Computed values

1. O1-CoO2 (space group P-3m1, No. 164), u: 12.0, double counting: following, kelvin: 600: PBEsol+DMFT at 600 K with U = 12 eV DMFT magnetic-ion character of the band-edge states (lesser of the two edge values, 0 if there is no gap or a broad band defines it) 0.00 %
2. CuC10N4H4S4Cl2 (space group P-1, No. 2): r2SCAN+rVV10 (remark: without LO-TO splitting) maximum zone-center phonon frequency (no LO-TO splitting) 3234 cm⁻¹
3. Nb14MoPt (space group P4/mmm): r2SCAN meta-GGA unscreened free-electron (Drude) plasma energy 6.48 eV, smallest principal value of unscreened ħω_p 6.37 eV, energy of the lowest plasmon mode 11.31 eV, plasmonic FOM (−Re ε/Im ε) at 633 nm 0.36, total solar absorptance of an opaque surface 31 %, VLT (10 nm film) 17 %
4. SrHCl (space group P4/nmm, No. 129): r2SCAN meta-GGA static dielectric constant κ 8.6